Calculated properties

Compound; Space group; System; Theory; Remark; Result
orthorhombic Gd3MoO7; Pnma; -; hybrid DFT (HSE06); -; "optical permittivity ε_opt 4.52; refr. index 2.12; double refraction 0.087; reflectance R (hν < E_g) 0.130; electronic dipole polarizability 19.2 Å³ per formula unit"
tetragonal Y2Ag2Au; I4/mmm; -; DFT (r2SCAN); -; "real part of the dielectric function at 633 nm -2.6; ε″(633 nm) 15"
tetragonal Sr5Ge3; I4/mcm; -; DFT (r2SCAN); -; "reflectivity at 450 nm 51 %; reflectivity at 550 nm 47 %; reflectivity at 633 nm 41 %; reflectivity at 650 nm 39 %"
tetragonal Y2GeS; I41/amd; -; DFT (r2SCAN); -; incompressibility 79 GPa
tetragonal NbFeRuZn; I-4m2; -; DFT (r2SCAN); -; "interband part of Im ε(ω) at a photon energy of 0.5 eV 76; interband part of Im ε(ω) at a photon energy of 0.75 eV 60; interband part of Im ε(ω) at a photon energy of 1 eV 51; interband part of Im ε(ω) at a photon energy of 1.25 eV 42; interband part of Im ε(ω) at a photon energy of 1.5 eV 30; interband part of Im ε(ω) at a photon energy of 2 eV 25"
Nowotny–Juza LiCdAs; -; (110) facet, terminated by LiCdAs over LiCdAs; DFT (r2SCAN); -; mean of the two principal surface stresses (tension positive) 0.3 N/m
rhombohedral Sr2PdPtO6; R-3; -; r2SCAN shifted to the HSE06 gap; -; "n_⊥c (λ = 589 nm) 4.23; refractive index along the c axis at 589 nm 4.45"
tetragonal CdAl2SiN4; I-42m; at 10 gigapascals; DFT-PBEsol; -; lowest optical-branch frequency at the BZ center (negative for an imaginary mode) 184.6 cm-1
monoclinic BiTeO4; C2; -; DFT (r2SCAN); signs depend on the cell's orientation; "SHG tensor component d16 2.06 pm/V; SHG tensor component d22 1.40 pm/V; SHG tensor component d14 -0.98 pm/V; SHG tensor component d23 0.92 pm/V"
orthorhombic In2Al2NAs3; Pmm2; uniaxial [001] strain of -2%; DFT (r2SCAN); -; average volume per atom 21.5 Å^3/atom
ZrAgZn2; Fm-3m; -; DFT-PBEsol; -; lowest optical-branch frequency at the BZ center (negative for an imaginary mode) 127.9 cm-1
trigonal NbTi5C6; P-3m1; uniaxial [0001] strain of +3%; DFT (r2SCAN); -; average volume per atom 10.5 Å^3/atom
orthorhombic Mg2ZnSb2; Ibam; -; hybrid DFT (HSE06); -; computed band gap 0.00 eV
monoclinic RbAu(IO3)4; C2; -; DFT (r2SCAN); -; "wavenumber of the most intense Raman band 743 cm-1; percentage contribution of the strongest mode to the total integrated Raman intensity 16; scattering efficiency of the strongest Raman-active phonon 820 ×10⁻⁹ per cm per sr; Raman scattering efficiency integrated over the whole spectrum 5000 ×10⁻⁹ per cm per sr; average high-frequency dielectric constant ε_∞ 3.93"
rhombohedral Na3LiPb3O8; R-3m; -; DFT (r2SCAN); -; "principal component of the electric field gradient at the sodium site -0.33 ×10²¹ V/m²; EFG asymmetry parameter η at the Na site 0.47; magnitude of C_Q(Na) 0.838 MHz; frequency of the uppermost Na NQR line 0.434 MHz; principal component of the electric field gradient at the lithium site 0.069 ×10²¹ V/m²; EFG asymmetry parameter η at the Li site 0.00"
Na3VOS3; Pnma; -; DFT (r2SCAN); -; "closest V–O contact distance 1.66 angstrom; closest V–S contact distance 2.17 angstrom; closest Na–O contact distance 2.30 angstrom"